Calculated properties

At the r2SCAN level, monoclinic Y2Rh2Si in C2/c, #15 shows a volume of 19.5 A^3/atom.